{"compound": "CsRb2K3F6", "space_group": "C2/m", "method": "r2SCAN", "mean electron effective mass [electron masses]": 0.50}
{"compound": "Ba2LaAlS5", "space_group": "Cmc2_1", "method": "r2SCAN+rVV10", "nearest neighbours (Al–S) [Å]": 2.19, "nearest neighbours (La–S) [Å]": 2.75, "nearest neighbours (Ba–S) [Å]": 3.12}